DFT results

With DFT (r2SCAN), we obtain for V2ScK2RbO8 [P-3m1] a theoretical bandgap of 3.5 eV.
Calculations on LaHBr2 [P6_3/mmc] with GW (G₀W₀@HSE06) yield a theoretical bandgap of 6.0 eV.
Calculations on VCr8 [I4/mmm] with optB86b-vdW yield a theoretical bandgap of 0.0 eV.
Calculations on UCsCl4 [C2/c] with hybrid DFT (HSE06) yield a theoretical bandgap of 0.9 eV.
Calculations on SnIn16Pb7O40 [Fmm2] with hybrid DFT (HSE06) yield a theoretical bandgap of 1.7 eV.
With hybrid DFT (HSE06), we obtain for In2Sc2YN5 [R-3m] a theoretical bandgap of 2.4 eV.
With PBEsol+DMFT, we obtain for CoFe3Si4 [R3] (under biaxial strain of +2.4% in the (0001) plane) a theoretical bandgap of 0.0 eV.
Calculations on V2Co2Se3S3 [P-1] (2:2 superlattice) with optPBE-vdW yield a theoretical bandgap of 0.0 eV.
Calculations on sodium hexachlorozirconate(IV) (Na2ZrCl6) [R-3] with hybrid DFT (HSE06) yield a theoretical bandgap of 4.9 eV.
Calculations on CdMgO2 [Cm] with hybrid DFT (HSE06) yield a theoretical bandgap of 2.4 eV.
Calculations on C10H13N3O3 [P2_1] with hybrid DFT (HSE06) yield a theoretical bandgap of 2.5 eV.
With hybrid DFT (HSE06), we obtain for Sn6As2Te3Se [C2/m] a theoretical bandgap of 0.0 eV.
With DFT (r2SCAN), we obtain for cobalt metagermanate (CoGeO3) [R32] (alternating spin-up and spin-down (10-10) planes) (remark: doubtful) a theoretical bandgap of 0.9 eV.
Calculations on ScNaP2S6 [Fdd2] with hybrid DFT (HSE06) yield a theoretical bandgap of 3.8 eV.
Calculations on Mo2NbSi6 [C222] with DFT (PBEsol) yield a theoretical bandgap of 0.0 eV.
With DFT (PBEsol), we obtain for Cu2LaP2 [P-3m1] a theoretical bandgap of 0.0 eV.
With vdW-DF3-opt2, we obtain for SnSi5N8 [I-4] (fixed GeSi5N8 cell) a theoretical bandgap of 3.6 eV.
With DFT (LDA), we obtain for PtHf2Se3Te3 [Cm] (-1% uniaxial strain parallel to [010]) a theoretical bandgap of 0.2 eV.
With PBEsol+DMFT, we obtain for the (001) surface of Cr2As [P4/nmm] (6.2 Å film) a theoretical bandgap of 0.0 eV.
With optB88-vdW, we obtain for W6Nb4MoTa [I4/mmm] a theoretical bandgap of 0.0 eV.
Calculations on Cu2HgSnSeS2Te [Cm] with hybrid DFT (HSE06) (remark: doubtful) yield a theoretical bandgap of 0.5 eV.
With r2SCAN+rVV10, we obtain for Y4GeSb2Te [P2/m] a theoretical bandgap of 0.0 eV.
Calculations on LaBi2Sb [P4/mmm] with hybrid DFT (HSE06) yield a theoretical bandgap of 0.0 eV.
With hybrid DFT (HSE06), we obtain for TaInBi2O7 [Imma] a theoretical bandgap of 3.2 eV. When TaInBi2O7 (Fd-3m) is measured, the band gap is 2.81 eV.